First-principles data

Calculations on Zn8Ag3Mg (P3m1) with DFT (r2SCAN) yield an absorptive part of the interband relative permittivity at 3 eV of 13 and an absorptive part of the interband relative permittivity at 5 eV of 3.2. With DFT (r2SCAN), we obtain for Sr4N2ClI (R-3m) (remark: doubtful) a hole eff. mass (directional harmonic avg.) of 4.485 m0. With DFT (r2SCAN), we obtain for FeMnB2 (P2_1/m) an elastic modulus c11 of 460 GPa, an elastic modulus c12 of 100 GPa, an elastic modulus c13 of 115 GPa, an elastic modulus c22 of 520 GPa, an elastic modulus c23 of 158 GPa and an elastic modulus c33 of 401 GPa. With DFT (r2SCAN), we obtain for Sr2SF2 (P-3m1) an electron DOS effective mass of 0.55 m0, a NC (300 K) of 1e+19 cm^-3, a splitting between the lowest and second-lowest conduction bands of 1.63 eV, an effective hole mass of 2.6 m0, a valence band DOS mass of 6.1 m0 and a hole effective density of states (Nv) at 300 K of 3.8e+20 cm^-3. With r²SCAN+rVV10, we obtain for C12H14O2 (P-1) a theoretical electronic band gap of 2.47 eV. Calculations on Ca(H2PO4)2·H2O (P-1) with r²SCAN+rVV10 yield a B/G of 2.16, a longitudinal sound velocity of 5.62 km s⁻¹, a shear wave velocity of 3.01 km s⁻¹, an average elastic wave velocity vm of 3.36 km s⁻¹, a Debye temperature θD of 462 K and a minimal lattice thermal conductivity (k_min) of 1.4 W m-1 K-1. Calculations on GeSeTe (I2_12_12_1) with DFT (PBEsol) yield a formation energy per atom of -0.09 eV/atom. With DFT (r2SCAN), we obtain for LiVO2(TeO3) (P212121) a highest longitudinal piezoelectric constant e of 0.60 C m⁻², a largest longitudinal piezoelectric charge coefficient of 9.3 pC/N, a max. shear d coefficient of 24.5 pC/N, a hydrostatic piezoelectric strain coefficient (magnitude) of 0.0 pC/N, a piezoelectric voltage constant g33 maximized over crystal orientation of 62.1 mV m/N and a largest squared thickness coupling factor of 2.9 %. Calculations on GaPtYb (Pnma) with DFT (r2SCAN) yield a mean atoms-in-molecules (AIM) basin volume for Yb of 15.4 Å³, a mean atoms-in-molecules (AIM) basin volume for Pt of 26.4 Å³ and a mean atoms-in-molecules (AIM) basin volume for Ga of 15.8 Å³. With DFT (r2SCAN), we obtain for UCo2P2 (P4/nmm) a net magnetization of 0.00 μB per atom. With hybrid DFT (HSE06), we obtain for TaAlCaO5 (C2/c) a high-frequency dielectric constant ε∞ of 3.48, a RI of 1.87, a refractive index anisotropy (Δn) of 0.051, a below-bandgap Fresnel reflectance of 0.091 and an optical polarizability of 10.9 Å³ per formula unit. Calculations on CaK2P2O6 (C2/m) with full matrix elements in PBEsol, on HSE06's bands yield an electron mobility calculated with full electron–phonon matrix elements of 19 cm²/(V s).